Calculated properties

crystal	symmetry	theory	result
Ta₅VMo₆	Immm, no. 71	DFT (r2SCAN)	imaginary part of the interband dielectric function at 0.5 eV 51; imaginary part of the interband dielectric function at 0.75 eV 34; imaginary part of the interband dielectric function at 1 eV 28; imaginary part of the interband dielectric function at 1.25 eV 28; imaginary part of the interband dielectric function at 1.5 eV 22; imaginary part of the interband dielectric function at 2 eV 18
YNiZn2	Cmcm	DFT (r2SCAN)	imaginary part of the interband dielectric function at 0.5 eV 66; imaginary part of the interband dielectric function at 0.75 eV 47; imaginary part of the interband dielectric function at 1 eV 32; imaginary part of the interband dielectric function at 1.25 eV 26; imaginary part of the interband dielectric function at 1.5 eV 20; imaginary part of the interband dielectric function at 2 eV 17
SrRu4Bi12	Im-3	r²SCAN+rVV10	imaginary part of the interband dielectric function at 3 eV 21; imaginary part of the interband dielectric function at 5 eV 7.3
LaZn₂Al	Amm2, no. 38	DFT (r2SCAN)	imaginary part of the interband dielectric function at 0.5 eV 53; imaginary part of the interband dielectric function at 0.75 eV 55; imaginary part of the interband dielectric function at 1 eV 49; imaginary part of the interband dielectric function at 1.25 eV 37; imaginary part of the interband dielectric function at 1.5 eV 36; imaginary part of the interband dielectric function at 2 eV 34
SrMg2Ga4	Immm	DFT (r2SCAN)	imaginary part of the interband dielectric function at 3 eV 17; imaginary part of the interband dielectric function at 5 eV 5.4
La₃Pd₄Si₄	Immm, no. 71	DFT (r2SCAN)	imaginary part of the interband dielectric function at 0.5 eV 65; imaginary part of the interband dielectric function at 0.75 eV 49; imaginary part of the interband dielectric function at 1 eV 27; imaginary part of the interband dielectric function at 1.25 eV 21; imaginary part of the interband dielectric function at 1.5 eV 14; imaginary part of the interband dielectric function at 2 eV 8.1
ScCoRuIn	F-43m, no. 216	DFT (r2SCAN)	imaginary part of the interband dielectric function at 0.5 eV 49; imaginary part of the interband dielectric function at 0.75 eV 38; imaginary part of the interband dielectric function at 1 eV 42; imaginary part of the interband dielectric function at 1.25 eV 53; imaginary part of the interband dielectric function at 1.5 eV 29; imaginary part of the interband dielectric function at 2 eV 16
Ca₂Rh₄SnSb₃	P-4m2, no. 115	DFT (r2SCAN)	imaginary part of the interband dielectric function at 0.5 eV 65; imaginary part of the interband dielectric function at 0.75 eV 51; imaginary part of the interband dielectric function at 1 eV 37; imaginary part of the interband dielectric function at 1.25 eV 24; imaginary part of the interband dielectric function at 1.5 eV 19; imaginary part of the interband dielectric function at 2 eV 10
Ca₂Au₄Zn₅	Fmmm, no. 69	DFT (r2SCAN)	imaginary part of the interband dielectric function at 0.5 eV 65; imaginary part of the interband dielectric function at 0.75 eV 47; imaginary part of the interband dielectric function at 1 eV 38; imaginary part of the interband dielectric function at 1.25 eV 28; imaginary part of the interband dielectric function at 1.5 eV 19; imaginary part of the interband dielectric function at 2 eV 14
LaAgAu₂	Fm-3m, no. 225	DFT (r2SCAN)	imaginary part of the interband dielectric function at 3 eV 5.5; imaginary part of the interband dielectric function at 5 eV 5.6
Ta6GaAl	R-3	DFT (r2SCAN)	imaginary part of the interband dielectric function at 3 eV 17; imaginary part of the interband dielectric function at 5 eV 10
Ba₄Pt₂Br	R-3m, no. 166	r²SCAN+rVV10	imaginary part of the interband dielectric function at 3 eV 3.5; imaginary part of the interband dielectric function at 5 eV 3.2
RuAsO₄	I4₁md, no. 109	DFT (r2SCAN)	imaginary part of the interband dielectric function at 0.5 eV 1.6; imaginary part of the interband dielectric function at 0.75 eV 4.6; imaginary part of the interband dielectric function at 1 eV 6.2; imaginary part of the interband dielectric function at 1.25 eV 5.7; imaginary part of the interband dielectric function at 1.5 eV 15; imaginary part of the interband dielectric function at 2 eV 6.5
Zn₂Ga₇Al₂	C2/m, no. 12	DFT (r2SCAN)	imaginary part of the interband dielectric function at 0.5 eV 197; imaginary part of the interband dielectric function at 0.75 eV 144; imaginary part of the interband dielectric function at 1 eV 109; imaginary part of the interband dielectric function at 1.25 eV 76; imaginary part of the interband dielectric function at 1.5 eV 57; imaginary part of the interband dielectric function at 2 eV 28
Y₂Co₃Si	P6₃/mmc, no. 194	DFT (r2SCAN)	imaginary part of the interband dielectric function at 0.5 eV 41; imaginary part of the interband dielectric function at 0.75 eV 38; imaginary part of the interband dielectric function at 1 eV 35; imaginary part of the interband dielectric function at 1.25 eV 34; imaginary part of the interband dielectric function at 1.5 eV 31; imaginary part of the interband dielectric function at 2 eV 25
Sc2ZnIn5	Amm2	DFT (r2SCAN)	imaginary part of the interband dielectric function at 3 eV 17; imaginary part of the interband dielectric function at 5 eV 5.9